Simulation summary

At the PBEsol+DMFT at 600 K with a fixed double counting level, CoNiSe2 (space group P-4m2, tetragonal) (double counting: fixed, kelvin: 600) shows a magnetic ions' share of the states at the poorer edge of the gap by DMFT, taken as 0 if there is no gap or a wide band sets it of 0.0 % and an electronic heat capacity coefficient by DMFT of 27.6 mJ/(mol K²). According to PBEsol+DMFT at 600 K, CdO3Rh (space group R-3, rhombohedral) (double counting: following, kelvin: 600) has a magnetic ions' share of the states at the poorer edge of the gap by DMFT, taken as 0 if there is no gap or a wide band sets it of 0.0 % and an electronic heat capacity coefficient by DMFT of 12.5 mJ/(mol K²). According to PBEsol+DMFT at 600 K, CaO6Ru2Y (space group Imm2, orthorhombic) (double counting: following, kelvin: 600) has a magnetic ions' share of the states at the poorer edge of the gap by DMFT, taken as 0 if there is no gap or a wide band sets it of 0.0 % and an electronic heat capacity coefficient by DMFT of 67 mJ/(mol K²). According to PBEsol+DMFT at 600 K with a fixed double counting, CoFeS3Se (space group Pm, monoclinic) (double counting: fixed, kelvin: 600) has a magnetic ions' share of the states at the poorer edge of the gap by DMFT, taken as 0 if there is no gap or a wide band sets it of 0.0 % and an electronic heat capacity coefficient by DMFT of 24.0 mJ/(mol K²). At the PBEsol+DMFT at 600 K with a fixed double counting level, AlHTi3 (space group Pm-3m, cubic) (double counting: fixed, kelvin: 600) shows a magnetic ions' share of the states at the poorer edge of the gap by DMFT, taken as 0 if there is no gap or a wide band sets it of 0.0 % and an electronic heat capacity coefficient by DMFT of 13.5 mJ/(mol K²). According to PBEsol+DMFT at 600 K, La3O7Ti2 (space group I4/mmm, tetragonal) (double counting: following, kelvin: 600) has a magnetic ions' share of the states at the poorer edge of the gap by DMFT, taken as 0 if there is no gap or a wide band sets it of 0.0 % and an electronic heat capacity coefficient by DMFT of 18 mJ/(mol K²). According to PBEsol+DMFT at 600 K, quadruple perovskite CaCu3O12V4 has a magnetic ions' share of the states at the poorer edge of the gap by DMFT, taken as 0 if there is no gap or a wide band sets it of 0.0 % and an electronic heat capacity coefficient by DMFT of 118 mJ/(mol K²). At the PBEsol+DMFT at 600 K level, lanthanum titanium trioxide (LaTiO3) (space group Imma, orthorhombic) (double counting: following, kelvin: 600) shows a magnetic ions' share of the states at the poorer edge of the gap by DMFT, taken as 0 if there is no gap or a wide band sets it of 0.0 % and an electronic heat capacity coefficient by DMFT of 15.0 mJ/(mol K²). According to PBEsol+DMFT at 600 K with a fixed double counting, CoKNiSe2 (space group C222, orthorhombic) (double counting: fixed, kelvin: 600) has a magnetic ions' share of the states at the poorer edge of the gap by DMFT, taken as 0 if there is no gap or a wide band sets it of 0.0 % and an electronic heat capacity coefficient by DMFT of 53.5 mJ/(mol K²). According to PBEsol+DMFT at 600 K, CoNiO4 (space group P2/m, monoclinic) (double counting: following, kelvin: 600) has a magnetic ions' share of the states at the poorer edge of the gap by DMFT, taken as 0 if there is no gap or a wide band sets it of 0.0 % and an electronic heat capacity coefficient by DMFT of 43.2 mJ/(mol K²). According to PBEsol+DMFT at 600 K, Co2NaO4 (space group Pmmn, orthorhombic) (double counting: following, kelvin: 600) has a magnetic ions' share of the states at the poorer edge of the gap by DMFT, taken as 0 if there is no gap or a wide band sets it of 0.0 % and an electronic heat capacity coefficient by DMFT of 25.9 mJ/(mol K²). When Co2NaO4 (P63/mmc) is measured, the Sommerfeld coefficient is 49.98 mJ/(mol K²) (approximate value).